Calculated properties

r²SCAN+rVV10 run on Ba3Nb4O12 (space group Im-3m, #229) finished: net magnetic moment = 0.00 μB/formula unit
r2SCAN meta-GGA run on K2Cd3GeAs4 (space group Cm, #8) finished: magnetic moment per formula unit = 0.00 μB
r2SCAN meta-GGA run on La4CuN (space group Pmmn, #59) finished: total magnetic moment = 0.00 μB/formula unit
r2SCAN meta-GGA run on TiTc2Si6 (space group Fmmm, #69) finished: net magnetic moment = 0.00 μB per formula unit
r²SCAN+rVV10 run on Rb3La2PaSe6 (space group C2/m, #12) finished: total magnetization per formula unit = 0.00 μB
r²SCAN+rVV10 run on PtGa2SiS6 (space group P-1, #2) finished: total magnetization per formula unit = 0.00 μB
r²SCAN+rVV10 run on GaN (space group P4/nmm) finished: magnetic moment = 0.00 μB/formula unit
r²SCAN+rVV10 run on CsCd2Se3 (space group P1, #1) finished: net moment = 0.00 μB/formula unit
HSE06 hybrid DFT run on CdSnSbP (space group Cc) finished: total spin moment = 0.00 μB per formula unit
r2SCAN meta-GGA run on cubic HfMo2O8 (space group P2_13, #198) finished: net moment per formula unit = 0.00 μB
r2SCAN meta-GGA run on Na2U2HfS6 (space group C2/m) finished: magnetic moment = 6.00 μB/formula unit
r²SCAN+U run on Cs2Li3Mn3O8 (space group F222) (remark: the magnetic order is undecided) finished: magnetic moment = 2.00 μB/formula unit